First-principles data

1. Ba2Pt (space group Fm-3m): PBE net magnetic moment 0.00 μB per formula unit
2. orthorhombic NaFe(SeO₃)₂ (space group Pna2₁, No. 33): r2SCAN+U magnetic moment per formula unit 0.00 μB
3. monoclinic KCuTiTe₃ (space group P2₁/m, No. 11): r2SCAN+rVV10 total magnetic moment 0.00 μB per formula unit
4. Mg9MnO10 (space group Cmmm): r2SCAN total magnetic moment 0.00 μB per formula unit
5. CsCl-type TmIn: PBE (remark: 4f moments left out) total spin moment per formula unit 0.00 μB
6. tetragonal K₂NaVO₃ (space group P4₂/mnm, No. 136): r2SCAN total magnetic moment per formula unit 0.00 μB
7. monoclinic MoAu₅ (space group P2/m, No. 10): r2SCAN (remark: another spin order may be lower) net moment 3.14 μB/formula unit
8. trigonal TlSrPuCl₆ (space group P3̄1c, No. 163): r2SCAN+rVV10 net moment 5.00 μB/formula unit
9. tetragonal Mn₄Co₄C (space group I4/mmm, No. 139): r2SCAN magnetic moment 17.79 μB/formula unit
10. trigonal VSnGe (space group P3₂12, No. 153): PBEsol net moment per formula unit 0.25 μB
11. tetragonal MgHg₂ (space group I4/mmm, No. 139): r2SCAN total spin moment 0.00 μB per formula unit
12. BaCuCrAs2 (space group I-4m2): r2SCAN net magnetic moment 3.0 μB per formula unit
13. orthorhombic LiInGaAsTe₂ (space group Imm2, No. 44): r2SCAN+rVV10 magnetic moment per formula unit 0.00 μB
14. trigonal Co₂BiO₆ (space group P3̄1m, No. 162): r2SCAN total magnetic moment 1.38 μB per formula unit
15. cubic Ta₃VC₄ (space group Pm3̄m, No. 221): r2SCAN magnetic moment per formula unit 0.00 μB
16. tetragonal Cs₃MgBr₅ (space group I4/mcm, No. 140): r2SCAN total spin moment per formula unit 0.00 μB
17. monoclinic iron platinum (space group C2/m, No. 12): LDA total magnetic moment 3.03 μB per formula unit
18. tetragonal cesium copper tribromide (space group I4/mmm, No. 139): HSEsol total magnetic moment 0.00 μB per formula unit
19. hexagonal Fe₃SnTe₂ (space group P6₃/mmc, No. 194): rVV10 (remark: another spin order may be lower) total magnetic moment 6.52 μB/formula unit
20. cubic iron trihydride (space group Pm3̄m, No. 221): r2SCAN net moment 0.00 μB/formula unit
21. Sr2PbO4 (space group Pbam): HSE06 total spin moment per formula unit 0.00 μB
22. orthorhombic MgNi₂P₄ (space group Fddd, No. 70): r2SCAN total magnetic moment 0.00 μB per formula unit
23. Pb3CoRhO6 (space group C2/c): r2SCAN (remark: another spin order may be lower) total spin moment 4.00 μB/formula unit
24. orthorhombic Fe₃C₂ (space group Cmcm, No. 63): PBEsol (remark: another spin order may be lower) net magnetic moment 3.80 μB per formula unit
25. CoSn17Se35F (space group Cm): r2SCAN+rVV10 total spin moment per formula unit 0.00 μB
26. Ti2CO (space group P4/nmm): r2SCAN magnetic moment 0.00 μB per formula unit
27. TmRuGa3 (space group Pm-3m): r2SCAN (remark: 4f moments left out) total magnetic moment per formula unit 0.00 μ_B
28. LiBeCl3 (space group C2): r2SCAN total magnetic moment 0.00 μB per formula unit
29. Ba3CaO4 (space group Amm2): r2SCAN magnetic moment per formula unit 0.00 μB
30. orthorhombic CaCdHf₂O₆ (space group Pmn2₁, No. 31): r2SCAN total magnetic moment 0.00 μB/formula unit
31. Pd2MnIn (space group I4/mmm): PBE magnetic moment per formula unit 0.00 μB
32. orthorhombic Tl₃AsSe₄ (space group Pnma, No. 62): r2SCAN+rVV10 total magnetic moment 0.00 μB per formula unit